Calculated properties

Task: estimate the r²SCAN result for the (102) surface of ThCuGeN (P4/nmm).
Answer: r²SCAN adsorption energy E_ads of molecularly adsorbed NH3 -0.92 eV